First-principles data

Mg₃Sc₄O₆N₂ (I4/mmm) by r²SCAN → cell volume V 328.5 Å³, number of formula units Z 2
Ga₅N₃Sb₂ (R3m) by r²SCAN → cell volume V (hexagonal axes) 510.8 Å³, number of formula units Z 3
SnSi₅C₃Ge₃ (P3m1) by PBE → cell volume V 200.6 Å³, number of formula units Z 1
Na₂LiP (P6₃/mmc) by PBEsol → cell volume V 159.0 Å³, number of atoms in the cell 8
CuAu-ordered Ga₂SbAs (P4̄m2) by PBE → cell volume V 107.3 Å³, number of atoms in the cell 4
In2GaAlN4 (Amm2) by r2SCAN-L → cell volume V 211.0 Å³, number of formula units Z 2, volume per atom 13.19 Å³
Cr₂InC (P6₃/mmc) by PET-OMat-S (machine-learned potential) → cell volume V 102.9 Å³, number of formula units Z 2, volume per atom 12.86 Å³
NbW3Mo6 (Amm2) by PBEsol (remark: doubtful: it relaxed to a cell whose proportions differ from the given one's by over 8%) → cell volume V 312.4 Å³, number of atoms in the cell 20
TaPt (P4/mmm) by r²SCAN → cell volume V 32.26 Å³, number of formula units Z 1, volume per atom 16.13 Å³
La3O3Se (R-3) by r²SCAN → cell volume V (hexagonal axes, 42 atoms) 921.9 Å³
C16H22Br6F2N2Pb (P-1) by SevenNet-l3i5+D3(BJ) (machine-learned potential) → cell volume V 589.8 Å³, number of formula units Z 1
In₂WO₅(O₂) (Pna2₁) by r2SCAN+rVV10 → cell volume V 447.6 Å³, number of formula units Z 4